With HSE06 hybrid DFT, we obtain for the vacancy–Ti complex (V_Hf–Ti_Hf) in hafnium dioxide (Pca2_1, #29) (remark: Ti_Hf–v_Hf(-4) may not be converged; Ti_Hf–v_Hf can rearrange into a lower defect) a total spin moment for q = -4 of 0 Bohr magnetons.